Computed values

[DFT (PBE)] ZrH3 (Pm-3n): magnetic moment = 0.00 μB/formula unit
[DFT (PBE)] Co1 Hf1 Ni1 Si2 (I-4m2) (remark: other calculations of this phase find no net moment): magnetic moment = 0.77 μB/formula unit
[DFT (PBE)] B2 Cs1 F7 (Imm2): magnetic moment = 0.00 μB/formula unit
[r2SCAN+U] Ba2 Fe1 O6 W1 (R-3m): magnetic moment = 0.00 μB/formula unit
[DFT (PBE)] ScGa (Cmcm): magnetic moment = 0.00 μB/formula unit
[r2SCAN+rVV10] S1 Sb4 Te5 (Cm): magnetic moment = 0.00 μB/formula unit
[DFT (r2SCAN)] Hf4 N4 Ti1 (I4/m) (remark: the magnetic order is undecided): magnetic moment = 0.35 μB/formula unit
[DFT (r2SCAN)] In18TiMo2O36 (P1) (remark: the magnetic order is undecided): magnetic moment = 2.00 μB/formula unit
[DFT (r2SCAN)] CdGaSbS (Pmn21): magnetic moment = 0.00 μB/formula unit
[DFT (r2SCAN)] Hf6 Mn1 Sb2 (P-62m): magnetic moment = 0.00 μB/formula unit
[DFT (r2SCAN)] Ag3 Al2 O9 Si2 (I41/amd): magnetic moment = 0.00 μB/formula unit
[mBEEF] Mn2W5 (C2/m) (remark: another spin order may be lower): magnetic moment = 3.94 μB/formula unit
[DFT (r2SCAN)] α-P3N5 (C2/c): magnetic moment = 0.00 μB/formula unit
[DFT (r2SCAN)] Cr1 Hf1 Sn2 (Pbam): magnetic moment = 0.00 μB/formula unit
[DFT (PBE)] LiSc2Ag (Fm-3m): magnetic moment = 0.00 μB/formula unit
[DFT (r2SCAN)] B1 Ca1 O4 Y1 (R32): magnetic moment = 0.00 μB/formula unit
[DFT (PBE)] O6 Si1 Te2 (P21/c): magnetic moment = 0.00 μB/formula unit
[DFT (r2SCAN)] Be4 Cd1 Te5 (Pmn21): magnetic moment = 0.00 μB/formula unit
[DFT (r2SCAN)] In2 O11 Zn8 (Immm): magnetic moment = 0.00 μB/formula unit
[DFT (r2SCAN)] MgCr2S4 (Fd-3m): magnetic moment = 6.00 μB/formula unit
[DFT (PBEsol)] Al3 Pd1 Ta2 (P63/mmc): magnetic moment = 0.00 μB/formula unit
[r2SCAN+rVV10] Ag2PbInBr8 (P2/m): magnetic moment = 0.76 μB/formula unit
[DFT-LDA] F4 Fe1 Mn1 (Cmmm) (remark: another spin order may be lower): magnetic moment = 1.00 μB/formula unit
[DFT (PBEsol)] Ir1 Mn1 Te4 (P-3m1): magnetic moment = 0.00 μB/formula unit